Task: estimate the DFT-r2SCAN result for RhSb2 [Pnnm, No. 58].
Answer: interband ε2 (0.5 eV) 3.9, interband ε2 (0.75 eV) 4.3, interband ε2 (1 eV) 9.1, interband ε2 (1.25 eV) 13, interband ε2 (1.5 eV) 15 and interband ε2 (2 eV) 14

Task: estimate the DFT-r2SCAN result for HgCd2 [I4/mmm, No. 139].
Answer: interband ε2 (3 eV) 5.9 and interband ε2 (5 eV) 1.1